crystal	symmetry	method	result
Fe4Al3	I4/mmm	r2SCAN	unit cell volume (14 atoms) 178.1 Å³
Ti4RuFe3	I4/mmm	r2SCAN	unit cell volume (32 atoms) 422.2 Å³
TaN	P-62m, hexagonal	HSE06	unit cell volume 67.53 Å³; number of formula units Z 3; volume per atom 11.26 Å³
SrHfNbVO8	Cm	r2SCAN	unit cell volume 383.8 Å³; number of formula units Z 2
HfMo	Cmme, orthorhombic	PBEsol	unit cell volume (Z = 4) 144.1 Å³
V5O6	C2/c	HSE06	unit cell volume 450.1 Å³; number of atoms in the cell 44
SrPt4Sn	F-43m, cubic	PBEsol	unit cell volume (24 atoms) 446.8 Å³
Heusler Pd2ZrAl	Fm-3m, cubic	r2SCAN+rVV10	unit cell volume (Z = 4) 262.6 Å³
Ga2CrN3	C2/m, monoclinic	r2SCAN	unit cell volume (12 atoms) 111.3 Å³; volume per atom 9.274 Å³
Mo2ZrCN2	I4/mmm, tetragonal	r2SCAN	unit cell volume 131.6 Å³; number of formula units Z 2; volume per atom 10.97 Å³
MgMo5Se8	F-43m	MACE-MPA-0 (machine-learned potential)	unit cell volume (56 atoms) 1213 Å³; volume per atom 21.67 Å³
RaSrBr4	R-3m	PET-MAD-S 1.6 (machine-learned potential)	unit cell volume (hexagonal axes) 674.1 Å³; number of atoms in the cell 18; volume per atom 37.45 Å³
Mg3ZnSe3S	Cm, monoclinic	PET-OMAD-S (machine-learned potential)	unit cell volume 388.3 Å³; number of formula units Z 2; volume per atom 24.27 Å³
claudetite I (As2O3)	-	revTPSS	unit cell volume 334.8 Å³; number of formula units Z 4
Ti3AlN4	P3m1	PBEsol	unit cell volume (Z = 1) 92.32 Å³
Ni2Ge3O8	C2/m	r2SCAN+U	unit cell volume 265.7 Å³; number of atoms in the cell 26
InGaBAs3	P3m1, trigonal	SevenNet-l3i5 (machine-learned potential)	unit cell volume 131.8 Å³; number of atoms in the cell 6
LaY4	I4/m, tetragonal	PBEsol	unit cell volume (Z = 2) 317.0 Å³
FrKLuAgCl6	F-43m, cubic	HSE06	unit cell volume 1220 Å³; number of atoms in the cell 40
marrite (AgPbAsS3)	-	r2SCAN	unit cell volume (Z = 4) 567.8 Å³
NaSrP	P-62m	HSEsol	unit cell volume (9 atoms) 221.9 Å³
La2Ni4RhB4	Fmmm, orthorhombic	PBEsol	unit cell volume 551.1 Å³; number of atoms in the cell 44
PbClI	F-43m, cubic	PBE	unit cell volume 430.1 Å³; number of formula units Z 4
B4PN3	Cm, monoclinic	MACE-MPA-0 (machine-learned potential)	unit cell volume (16 atoms) 119.8 Å³